Calculations on ordered Sn0.25Si0.75 (space group Pmma, #51) (uniaxially strained by -2% along [001]) with DFT (r2SCAN) yield a mean atomic volume of 23.1 A^3/atom.
With r2SCAN+U, we obtain for RbNpO11N3 (space group R-3c, #167) a mean atomic volume of 14.9 A^3/atom.